DFT results

Compound; Space group; Functional; Result
CuPSe2; C2/c; r2SCAN+rVV10; "cell volume 689.6 Å³; number of formula units Z 8"
TlMn3O6; C2/m; r2SCAN+U; "cell volume 549.6 Å³; number of atoms in the cell 40"
Cd2HgZn2Te5; I-4m2; AM05; "cell volume 658.0 Å³; number of formula units Z 2"
RbSbB6O12; R-3c; r2SCAN+rVV10; "cell volume (hexagonal axes) 1321 Å³; number of formula units Z 6"
C12H4P2Se2; P-1; PET-MAD-S 1.6+D3(BJ) (machine-learned potential); cell volume (40 atoms) 569.6 Å³
ordered Mo0.5W0.5Te2; P-3m1; rev-vdW-DF2; "cell volume 307.8 Å³; number of atoms in the cell 12"
Li2AgAuTiS4; I222; PBEsol; "cell volume 361.2 Å³; number of atoms in the cell 18; volume per atom 20.07 Å³"
CaB2C2; Pbam; HSE06; "cell volume 218.4 Å³; number of formula units Z 4"
Na3V(BO3)(PO4); P21/m; r2SCAN+U; "cell volume (Z = 2) 301.6 Å³; volume per atom 11.60 Å³"
Na2Sc2NpS6; C2/m; r2SCAN; cell volume (Z = 2) 506.2 Å³
HfZr5Se6; P-62m; HISS+SOC; cell volume (Z = 1) 266.1 Å³
Li3U2PuS6; C2/m; r2SCAN; "cell volume (Z = 2) 512.9 Å³; volume per atom 21.37 Å³"
ordered Sb2Se0.5Te2.5; C2/m; PET-MAD-S 1.6+D3(BJ) (machine-learned potential); cell volume (20 atoms) 638.9 Å³
KMgBe3F9; R3; r2SCAN; "cell volume (hexagonal axes) 598.1 Å³; number of atoms in the cell 42; volume per atom 14.24 Å³"
ZnGa2GeAs4; P-42c; r2SCAN+rVV10; "cell volume (16 atoms) 358.1 Å³; volume per atom 22.38 Å³"
Ruddlesden–Popper Sr3V2O7; -; r2SCAN; "cell volume (24 atoms) 297.4 Å³; volume per atom 12.39 Å³"